Calculations on BaZn₂GeAl (#107) with DFT (r2SCAN) yield a wavenumber of the lowest-lying optical phonon at the Brillouin zone centre (negative if imaginary) of 70.49 1/cm.

With DFT-LDA, we obtain for Cs₂TlCl₃ (#71) a wavenumber of the lowest-lying optical phonon at the Brillouin zone centre (negative if imaginary) of -43.57 1/cm.